Computed values

compound & symmetry & theory & total magnetic moment [μB per formula unit] \\
\hline
CmCd3P3 & P63/mmc & r2SCAN & 0.00 \\
LiCmTiO4 & P4/nmm & r2SCAN & 0.00 \\